Calculated properties

MS0 gives A15 Nb3In (+2% (001) biaxial strain) an average DOS within approximately ±0.2 eV of the Fermi level of 1.429 states/eV per atom, a strain energy of 11.04 meV/atom and a ⟨σ_∥⟩ (tension positive) of 4.889 GPa.

r2SCAN gives the (301) surface of MgAlSiP3 (C222) a specific surface energy of 0.87 J/m2.

r2SCAN predicts that RbCrPuO6 (P2_1) has a total magnetic moment per atom of 0.00 Bohr magnetons per atom.

r2SCAN predicts that YAl3Ge3 (R-3) has a Ge 4p orbital occupancy per atom of 3.2 and a normalized first moment of the occupied Ge 4p projected density of states about E_F of -3.01 eV.

r2SCAN + spin-orbit coupling gives CaMgNi4 (F-43m) a local orbital moment on Ni for spin quantisation along the a axis of 0.032 μ_B.

r2SCAN predicts that Pd3Au2Ga (Cmmm) has an interband ε_2 at 0.5 eV of 89, an interband ε_2 at 0.75 eV of 44, an interband ε_2 at 1 eV of 38, an interband ε_2 at 1.25 eV of 27, an interband ε_2 at 1.5 eV of 20 and an interband ε_2 at 2 eV of 16.

r2SCAN gives Ba3LaNb3O12 (R3m) a Ba 5p orbital occupancy per atom of 5.9, a centre of gravity of the occupied Ba 5p states with respect to the top of the valence band of -10.04 eV, a La 5d orbital occupancy per atom of 1.1, a centre of gravity of the occupied La 5d states with respect to the top of the valence band of -2.58 eV, a La 4f orbital occupancy per atom of 0.2 and a centre of gravity of the occupied La 4f states with respect to the top of the valence band of -1.69 eV.

HSE06 gives K2ZrI2Br4 (C2/m) a computed E_g (direct) of 3.36 eV, a computed SOC-corrected band gap of 3.06 eV and a computed E_g^dir (with SOC) of 3.06 eV.